First-principles data

r2SCAN+rVV10 predicts that Cu1 Ge1 Ti1 in Pnma, #62 has a Drude plasma frequency for E ∥ a of 3.05 eV, a b-axis plasma energy ħω_p of 2.19 eV, an ωp (E ∥ c) of 2.35 eV and a highest Drude plasma frequency along any direction of 3.05 eV.